Zr3S4 in Cmmm
functional: r²SCAN+rVV10
density: 4.90 g cm⁻³
decomposition energy ΔE_d (compound minus competing phases): 55 meV/atom
crystal binding energy relative to isolated atoms: 6.16 eV atom⁻¹
DOS at the Fermi level: 0.47 per eV per atom

Cl6 Cu1 In1 Rb1 in C2
functional: r²SCAN+rVV10
electron effective mass: 11.00 m0

NaLaP2S6 in P-31c
functional: r2SCAN
net magnetic moment μ: 0.00 μB per atom

Ti3Ta3Ir2 in R32
functional: r2SCAN
interband contribution to ε_2 at 0.5 eV: 99
interband contribution to ε_2 at 0.75 eV: 57
interband contribution to ε_2 at 1 eV: 42
interband contribution to ε_2 at 1.25 eV: 37
interband contribution to ε_2 at 1.5 eV: 41
interband contribution to ε_2 at 2 eV: 35

BeCdHgS3 in P3m1
functional: CAM-B3LYP
computed largest energy gap near the Fermi level: 4.669 eV
computed occupied-unoccupied gap: 4.669 eV

Se5 Sn2 Sr1 in Pccn
functional: r2SCAN
net magnetic moment μ: 0.00 μB per atom

Ag1 Ca2 O6 W1 in P2₁/c
functional: r2SCAN
energy above the hull (EAH): 77 meV/atom
crystal binding energy relative to isolated atoms: 5.56 eV atom⁻¹
density: 6.20 g cm⁻³
spin-orbit-corrected formation energy per atom: -2.353 eV atom⁻¹

Mg1 O8 P2 Sn1 Sr1 in P1̄
functional: r²SCAN shifted to the HSE06 gap
lowest photon energy with direct absorption coefficient α_dir ≥ 1 μm⁻¹: 4.63 eV
computed absorption edge offset above E_g: 0.00 eV
lowest photon energy with direct absorption coefficient α_dir ≥ 10 μm⁻¹: 4.65 eV
589 nm absorption coefficient due to k-conserving transitions: 0.00 per μm
ideal PCE at 0.5 μm absorber thickness (direct transitions only): 0.0 %